DFT results

[r2SCAN] CeNF (F-43m): magnetic moment = 0.00 μB/formula unit